DFT results

crystal; symmetry; theory; result
ThBa2PoO6; R-3; r²SCAN; "avg. Bader charge (Ba) 1.58 e; avg. Bader charge (Th) 2.67 e; avg. Bader charge (Po) 2.36 e; avg. Bader charge (O) -1.37 e"
Ga2PtLa; Cmcm; r²SCAN; "avg. Bader charge (La) 1.55 e; avg. Bader charge (Pt) -1.48 e; avg. Bader charge (Ga) -0.03 e"
Sc5Ru4Zn; P4/mmm; r²SCAN; "avg. Bader charge (Sc) 1.48 e; avg. Bader charge (Ru) -1.59 e; avg. Bader charge (Zn) -1.03 e"
C12H16MgO8; P21/c; r2SCAN+rVV10; "avg. Bader charge (Mg) 1.78 e; avg. Bader charge (H) 0.13 e; avg. Bader charge (C) 0.52 e; avg. Bader charge (O) -1.26 e"
Gd3Mg3HgIn2; P-62m; r²SCAN; "avg. Bader charge (Gd) 1.35 e; avg. Bader charge (Mg) 1.33 e; avg. Bader charge (Hg) -3.08 e; avg. Bader charge (In) -2.48 e"
IrNbTa2; Fm-3m; r²SCAN; "avg. Bader charge (Ta) 0.96 e; avg. Bader charge (Nb) 0.14 e; avg. Bader charge (Ir) -2.05 e"
AlZn4Mg; F-43m; r²SCAN; "avg. Bader charge (Mg) 1.58 e; avg. Bader charge (Zn) -0.45 e; avg. Bader charge (Al) 0.23 e"
SrMn2O4; Pbcm; r2SCAN+U; "avg. Bader charge (Sr) 1.60 e; avg. Bader charge (Mn) 1.76 e; avg. Bader charge (O) -1.28 e"